Calculated properties

Formula	Space group	Case	Method	Result
WTa₃B₃	R3m, no. 160	+0.75% [0001] uniaxial strain	MACE-MPA-0 (machine-learned potential)	total energy per atom referenced to zero strain 0.303 meV per atom; σ (uniaxial, tension positive) 1.019 GPa
Mo₃Ta₂Hf	P4/mmm, no. 123	-	r2SCAN meta-GGA	ε″ (interband, 3 eV) 18; ε″ (interband, 5 eV) 15